{"formula": "rock-salt TmN", "xc": "PET-OMat-S (machine-learned potential)", "volume of the unit cell (8 atoms) [Å³]": 111.5}
{"formula": "In2GaAlS6", "sg": "Cm", "xc": "DFT (LDA)", "cell volume (20 atoms) [Å³]": 404.1}
{"formula": "La2Os2I", "sg": "P63/mmc", "xc": "r2SCAN+rVV10", "cell volume [Å³]": 286.7, "number of formula units Z": 2}
{"formula": "Ca3GaP3", "sg": "Cmce", "xc": "DFT-r2SCAN", "volume of the conventional unit cell (56 atoms) [Å³]": 1305}
{"formula": "MgTiIrAl", "sg": "F-43m", "xc": "B1WC", "unit cell volume (Z = 4) [Å³]": 234.9}
{"formula": "Tl6SeI4", "sg": "P4/mnc", "xc": "OFR2", "unit cell volume [Å³]": 802.3, "number of formula units Z": 2, "volume per atom [Å³]": 36.47}
{"formula": "C12H9FOS2", "sg": "P21", "xc": "r2SCAN+rVV10", "cell volume V (Z = 2) [Å³]": 533.0}
{"formula": "Ba2Sr2P2O", "sg": "I4/mmm", "xc": "SevenNet-l3i5 (machine-learned potential)", "cell volume [Å³]": 403.0, "number of atoms in the cell": 14, "volume per atom [Å³]": 28.79}